With r2SCAN+DMFT at 600 K with a fixed double counting, we obtain for AlFe5Mn2 in R-3m (double counting: fixed, bands: r2scan, kelvin: 600) a resistivity change with the assumed scattering rate scaled by 0.1 of 1 %, a paramagnetic PF (DMFT, 600 K) of 0.1 μW/(cm K²) and an electronic thermal conductivity κe in the paramagnetic state at 600 K from DMFT of 11.1 W/(m K).